* BiTaO4 (C2/c), temperature: 300: Boltzmann equation in PBEsol average lattice thermal conductivity at 300 K (PBEsol) 2.86 W m⁻¹ K⁻¹